Computed values

FePdNi [I4mm]
functional: WC
remark: doubtful: it includes the strain energy of another functional's geometry
structural energy difference relative to the C2/m form: 5.37 meV per atom